DFT results

r²SCAN run on orthorhombic PtSrAs2 (space group Cmcm, orthorhombic) (remark: metallic, and in good metals electrons carry most of the heat) finished: bulk over shear modulus = 2.57, longitudinal sound speed = 3.98 km/s, transverse sound speed = 2.02 km/s, mean sound speed = 2.26 km/s, Debye temperature = 240 K, minimum lattice thermal conductivity = 0.57 W/(m K)
r²SCAN with HSE06 band edges run on monoclinic Li6HoB3O9 (space group P2_1/c, monoclinic), Be incorporated on the B sublattice, site 4e, (x, y, z) = (0.41, 0.64, 0.34), μ limit with the lowest defect E_form finished: formation energy with Fermi level at valence band top (charge +1) = 1.71 eV, formation energy with Fermi level at valence band top (charge 0) = 2.21 eV, formation energy with Fermi level at valence band top (charge -1) = 3.48 eV
r²SCAN run on rhombohedral Pd7Ba3B2 (space group R-3m, rhombohedral) finished: resistivity times mean free path along worst axis = 43.8 ×10⁻¹⁶ Ω m²
r²SCAN run on Y2FeIr4Si3 (space group P-4m2) finished: shear modulus = 68.7 GPa, Young's modulus = 184 GPa, Poisson ratio = 0.34, density = 10.9 g/cm³, hydrostatic bulk modulus = 189 GPa, universal anisotropy index = 0.21
HSE run on triclinic AlInCu2S2Se2 (space group P1, triclinic), 6 GPa finished: mean electron mass = 0.19 m_e
r²SCAN run on orthorhombic IrNiVTa (space group Pmmm, orthorhombic) finished: electrons per atom (filled shells, Ta 5d) = 4.1, band centre from the Fermi level (filled shells, Ta 5d) = -3.03 eV, electrons per atom (filled shells, V 3d) = 3.9, band centre from the Fermi level (filled shells, V 3d) = -1.98 eV, electrons per atom (filled shells, Ni 3d) = 8.8, band centre from the Fermi level (filled shells, Ni 3d) = -2.25 eV
r²SCAN+U run on trigonal Cr2YO6 (space group P-31m, trigonal) finished: calculated band gap = 0.00 eV
r²SCAN+rVV10 run on trigonal HgMg2Rb3Cl9 (space group P-3m1, trigonal) finished: energy above hull = 24 meV/atom, cohesive energy = 3.25 eV/atom, density = 3.51 g/cm³, formation energy with spin-orbit coupling = -2.003 eV/atom
r²SCAN+U run on triclinic CuNi2Ti3P6O24 (space group P1, triclinic) finished: electrons per atom (filled shells, Cu 3d) = 9.1, band centre from the valence band top (filled shells, Cu 3d) = -3.17 eV, electrons per atom (filled shells, Ni 3d) = 8.2, band centre from the valence band top (filled shells, Ni 3d) = -3.51 eV, electrons per atom (filled shells, Ti 3d) = 1.9, band centre from the valence band top (filled shells, Ti 3d) = -4.79 eV
r²SCAN+rVV10 run on monoclinic AlInS2 (space group C2/m, monoclinic) finished: energy above hull = 78 meV/atom, cohesive energy = 4.07 eV/atom, density = 3.53 g/cm³
r²SCAN+rVV10 run on AlGaAs2 (100) [zincblende (110)] grown on PbZrO3 (001) finished: work of separation = 1.22 J/m², shortest distance across = 1.77 Å, interface dipole = 2.39 eV
r²SCAN+rVV10 run on CoPd3GeSi3 (space group Pm) finished: density of states within about 0.2 eV of the Fermi level = 0.260 states/eV per atom
r²SCAN run on monoclinic InIr2La6 (space group C2/m, monoclinic) finished: mean Bader basin volume (La) = 27.3 Å³, mean Bader basin volume (Ir) = 29.7 Å³, mean Bader basin volume (In) = 46.6 Å³
r²SCAN run on tetragonal GaIrRhZr (space group I-4m2, tetragonal) (remark: metallic, and in good metals electrons carry most of the heat) finished: bulk over shear modulus = 2.58, longitudinal sound speed = 5.15 km/s, transverse sound speed = 2.60 km/s, mean sound speed = 2.92 km/s, Debye temperature = 347 K, minimum lattice thermal conductivity = 0.92 W/(m K)
the study of doping limits (r²SCAN+rVV10, against HSE06's band edges) run on orthorhombic antimony selenide (space group Pnma, orthorhombic) finished: n-type doping limit below the conduction-band bottom = 0.33 eV, p-type doping limit above the valence-band top = 0.09 eV, lower doping limit = 0.09 eV
r²SCAN run on monoclinic Al2Au5Ag2 (space group C2/m, monoclinic) finished: states at the Fermi level per eV per atom of its element (Ag 4d) = 0.055, states at the Fermi level per eV per atom of its element (Au 5d) = 0.083, states at the Fermi level per eV per atom of its element (Al 3p) = 0.45
r²SCAN run on rhombohedral Al3PtTa2 (space group R-3m, rhombohedral) finished: states at the Fermi level per eV per atom of its element (Ta 5d) = 0.75, states at the Fermi level per eV per atom of its element (Pt 5d) = 0.25, states at the Fermi level per eV per atom of its element (Al 3p) = 0.14
r²SCAN+rVV10 run on Ra2Sr2Sb2O (space group I4/mmm) finished: quadrupole coupling size (O) = 1.24 MHz, highest NQR line (O) = 0.373 MHz
r²SCAN run on monoclinic NiScY (space group C2/m, monoclinic) finished: plasma frequency = 2.69 eV, rms Fermi velocity = 2.78 ×10⁵ m/s, resistivity times mean free path = 20.0 ×10⁻¹⁶ Ω m², lowest plasma frequency = 2.29 eV, highest plasma frequency = 3.05 eV, resistivity times mean free path along best axis = 15.9 ×10⁻¹⁶ Ω m²
r²SCAN shifted to the HSE06 gap run on LaLuO3 (space group R-3) finished: refractive index at long wavelengths = 1.97, electronic permittivity = 3.90, refractive index at 589 nm = 2.01, birefringence at long wavelengths = 0.034, birefringence at 589 nm = 0.035, Abbe number = 41
r²SCAN run on Sc2PdPt2Zn (space group Ibam) finished: states at Fermi level with spin-orbit coupling = 0.46 per eV per atom
r²SCAN run on monoclinic YCs3F7 (space group Cm, monoclinic) finished: mean Bader basin volume (Cs) = 36.9 Å³, mean Bader basin volume (Y) = 12.1 Å³, mean Bader basin volume (F) = 17.5 Å³
r²SCAN run on monoclinic K3NpO6 (space group P2_1/c, monoclinic) finished: calculated least direct gap with spin-orbit coupling = 0.83 eV
r²SCAN+rVV10 run on tetragonal AgBa8As5 (space group I-4, tetragonal) finished: net moment = 0.00 μB/atom
r²SCAN+rVV10 shifted to the HSE06 gap run on triclinic (C6H8N2)(C6Br2F4) (space group P-1, triclinic) finished: onset of direct absorption at 1 per μm = 4.45 eV, calculated onset above band gap = 0.25 eV, onset of direct absorption at 10 per μm = 5.12 eV, direct absorption at 589 nm = 0.00 per μm, efficiency of an ideal solar cell 0.5 μm thick by direct absorption = 0.0 %
r²SCAN run on tetragonal Ag2MgBa5 (space group I4/mcm, tetragonal) finished: field gradient's asymmetry (Mg) = 0.00
r²SCAN run on rhombohedral Ir3MnZr2 (space group R-3m, rhombohedral) finished: mean Bader charge (Zr) = 1.67 e, mean Bader charge (Mn) = 0.58 e, mean Bader charge (Ir) = -1.31 e
r²SCAN+rVV10 run on triclinic C10H16N4O9Pb (space group P-1, triclinic) finished: calculated least direct gap = 2.14 eV, calculated band gap with spin-orbit coupling = 2.12 eV
r²SCAN+U run on orthorhombic VZr11O24 (space group Pmm2, orthorhombic) finished: switching barrier upper bound = 57.9 meV/atom
r²SCAN+rVV10 run on BeIn2Se4 (space group I-4) finished: electron mass (in the ab plane) = 0.18 m_e, electron mass (along c) = 0.26 m_e
GW (G0W0@r²SCAN) run on orthorhombic Cd4Te3S (space group Pmm2, orthorhombic) finished: calculated band gap = 1.56 eV
HSE06+D3 run on orthorhombic H2HgNCl (space group Pmma, orthorhombic) finished: longest distance from Hg to its first shell of neighbours = 2.086 Å